In6Ga6TeS2Se9 (P31m, #157); PET-OMAD-S+D3(BJ) (machine-learned potential); unit cell volume (24 atoms): 605.2 Å³
Zn2In4SeS7 (Pm, #6); MACE-MPA-0+D3(BJ) (machine-learned potential); unit cell volume: 324.2 Å³; number of formula units Z: 1; volume per atom: 23.16 Å³
Mg3Te2S (Cm, #8); HSE06+D3(BJ); unit cell volume (Z = 4): 663.5 Å³
SiGe (P-6m2, #187); GFN1-xTB (tight binding); unit cell volume: 92.71 Å³; number of formula units Z: 2
Cd2SiTe4 (I-4); r2SCAN+rVV10; unit cell volume (14 atoms): 451.8 Å³
CaCdPH (P63mc); DFT-HSE06; unit cell volume: 153.0 Å³; number of formula units Z: 2
PdPtTe10 (P-1, #2); DFT-r2SCAN; unit cell volume (12 atoms): 354.1 Å³; volume per atom: 29.51 Å³
CsLuP2O7 (P2_1/c, #14); DFT-r2SCAN; unit cell volume (Z = 4): 718.5 Å³
layered lithium cobalt oxide (R-3m, #166); PET-MAD-S 1.6+D3(BJ) (machine-learned potential); unit cell volume (hexagonal axes): 94.47 Å³; number of formula units Z: 3
B7NP6 (I-4m2, #119); r2SCAN+rVV10; unit cell volume: 301.8 Å³; number of formula units Z: 2
half-Heusler LiMnAs; DFT-r2SCAN; unit cell volume (12 atoms): 216.2 Å³
MgH2 (Pnma); PET-OMat-S (machine-learned potential); unit cell volume (Z = 4): 99.58 Å³
zinc-blende tin carbide; PET-OMat-S (machine-learned potential); unit cell volume: 131.2 Å³; number of formula units Z: 4
Sc2ZrO (P63/mmc); vdW-DF3-opt1; unit cell volume (Z = 2): 134.6 Å³
GaAlN2 (R-3m); DFT-PBE; unit cell volume (hexagonal axes): 109.6 Å³; number of formula units Z: 3; volume per atom: 9.137 Å³
CaMgFe4P4 (P4/mmm, #123); r2SCAN+rVV10; unit cell volume (Z = 1): 133.5 Å³
TaOs2In (Fm-3m); DFT-r2SCAN; unit cell volume (Z = 4): 258.7 Å³; volume per atom: 16.17 Å³
actinium oxybromide (AcOBr) (P4/nmm, #129); r2SCAN+rVV10; unit cell volume (6 atoms): 138.1 Å³; volume per atom: 23.01 Å³
BaSrSn2P2 (P4mm, #99); DFT-r2SCAN; unit cell volume: 184.5 Å³; number of formula units Z: 1; volume per atom: 30.75 Å³
CuHg2ScTe4 (Cm, #8); DFT-HSE06; unit cell volume: 527.5 Å³; number of atoms in the cell: 16
cristobalite-like boron phosphate; SevenNet-0+D3(BJ) (machine-learned potential); unit cell volume: 127.0 Å³; number of atoms in the cell: 12; volume per atom: 10.58 Å³
HgInAs2 (P-4m2, #115); r2SCAN+rVV10; unit cell volume: 111.0 Å³; number of formula units Z: 1; volume per atom: 27.75 Å³
zinc-blende TiC (F-43m); WC; unit cell volume (8 atoms): 103.1 Å³; volume per atom: 12.89 Å³
BaRhAsO6 (P312, #149); DFT-PBEsol; unit cell volume (9 atoms): 127.3 Å³; volume per atom: 14.14 Å³
Hf4Zr3N (Cmc2_1, #36); DFT-r2SCAN; unit cell volume (Z = 20): 3200 Å³
KHf2(AsO4)3 (R-3c, #167); DFT-r2SCAN; unit cell volume (hexagonal axes, 108 atoms): 1742 Å³
K4CuNiS4 (I222); DFT-r2SCAN; unit cell volume: 505.0 Å³; number of formula units Z: 2
CsKSb3 (Fmmm); PET-MAD-S 1.6 (machine-learned potential); unit cell volume: 1785 Å³; number of formula units Z: 8
Mo2CoB2 (Immm, #71); PET-OMAD-S (machine-learned potential); unit cell volume (Z = 2): 100.1 Å³
hcp zinc (P6_3/mmc, #194); MACE-MPA-0 (machine-learned potential); unit cell volume (2 atoms): 30.37 Å³; volume per atom: 15.18 Å³
Ga2AlInAs2Sb2 (Pm, #6); PBE+D3; unit cell volume: 222.9 Å³; number of atoms in the cell: 8
Cs2MgCdP2 (P-4m2); DFT-HSE06; unit cell volume (6 atoms): 179.8 Å³; volume per atom: 29.97 Å³